DFT results

When NaF (Fm-3m) is measured, the band gap is 11.5 eV and the density is 2.79 g/cm³ (villiaumite, cubic).
Q: What does HSE06 give for rock salt NaF?
A: The theoretical smallest direct gap is 8.47 eV and the ρ is 2.80 g/cm³.

Q: What does PBEsol give for ordered Sc₀.₅Ga₀.₅N (P3m1, no. 156) (-1% biaxial strain in the (0001) plane)?
A: The strain along the (0001) plane normal is 1.184 %.

Task: estimate the LDA result for the Al-W-Mo-Ni compound AlWMoNi (F-43m, no. 216).
Answer: min. optical phonon freq. at Γ (imag. as negative) 159.6 cm⁻¹

Q: What does r²SCAN+rVV10 give for strontium silver bromide (SrAg₂Br₄) (I422, no. 97)?
A: The frequency of the lowest-lying optical mode is 40 cm⁻¹ and the maximum vibrational wavenumber is 167 cm⁻¹.